crystal & symmetry & functional & valence spin splitting [meV] & valence spin splitting coefficient α [eV Å] & conduction spin splitting [meV] & conduction spin splitting coefficient α [eV Å] \\
\hline
CsSrNbSe4 & P21/m, monoclinic & r2SCAN + spin-orbit coupling & 0.00 & 0.00 & 0.00 & 0.00 \\
CsNaHgSe2 & Cmme, orthorhombic & r2SCAN + spin-orbit coupling & 0.00 & 0.00 & 0.00 & 0.00 \\